Calculated properties

compound; space group; functional; magnetization M [μB per atom]
Mg3CrH7; Cmcm; r²SCAN; 0.09
type-I clathrate Ba₄Ag₃Si₂₀; -; r²SCAN; 0.00